DFT results

| Crystal | Symmetry | Method | γ_el [mJ/(mol K²)] |
|---|---|---|---|
| InPdCoSc | F-43m, cubic | PBEsol+DMFT | 19.720 |